DFT results

We ran r²SCAN on Ba2Pt6SiP [R-3m] and found that its avg. Bader charge (Ba) is 1.37 e, its avg. Bader charge (Pt) is -0.66 e, its avg. Bader charge (Si) is 1.23 e and its avg. Bader charge (P) is 0.00 e.

When CaIr2P2 [P3221] is calculated with r²SCAN, the shear modulus is 54.6 GPa, the modulus of elasticity in tension is 146 GPa, the ν is 0.34, the density is 9.06 g/cm³, the inverse volume compressibility is 148 GPa and the universal anisotropy index (5G_V/GR + KV/KR − 6) is 0.38.

When the (113) surface of Fe6AlGe [P4/mmm] is calculated with r²SCAN, the surface energy is 2.09 J m⁻².

When the (111) surface of Ni2TiIn [Fm-3m] (ending in half a plane of In over Ni) is calculated with r²SCAN, the E_vac − EF is 4.63 eV.